First-principles data

AuScHCl [Cmc21] by r2SCAN+rVV10 → cell volume (Z = 4) 263.4 Å³